Within DFT (r2SCAN), O1 Ti1 Zr3 (Pm$\bar{3}$m, no. 221) is found to have a formation energy relative to the convex hull of 77 meV atom⁻¹, an atomization energy per atom of 6.08 eV per atom, a DOS at the Fermi level of 0.80 per eV per atom, a bare linear specific-heat coefficient γ$_b$ of 9.40 mJ/(mol K²) and a density of 6.25 g cm⁻³.
Within DFT (r2SCAN), Co2 Fe1 Y2 (Immm, no. 71) is found to have a formation energy relative to the convex hull of 56 meV atom⁻¹, an atomization energy per atom of 4.55 eV per atom, a DOS at the Fermi level of 0.65 per eV per atom, a bare linear specific-heat coefficient γ$_b$ of 7.65 mJ/(mol K²) and a density of 6.46 g cm⁻³.